DFT results

cubic perovskite BaFeO₃, (111) biaxial strain, ε = -1.2% by PET-OMat-S (machine-learned potential) → lowest optical phonon at the zone centre (negative if imaginary) 162.8 cm⁻¹
Ga2PSb (R3m), +1.2% biaxial strain in the (0001) plane by DFT (PBEsol) → lowest optical phonon at the zone centre (negative if imaginary) 38.34 cm⁻¹
SrLa2Ag (P4mm) by PET-OMat-S (machine-learned potential) → lowest optical phonon at the zone centre (negative if imaginary) 54.88 cm⁻¹
In₃GaSb₄ (Pmm2) by PET-MAD-S 1.6 (machine-learned potential) → lowest optical phonon at the zone centre (negative if imaginary) 44.18 cm⁻¹, mean lattice thermal conductivity at 300 K 11.01 W/(m K), mean lattice thermal conductivity at 300 K with a single isotope of each element 11.07 W/(m K)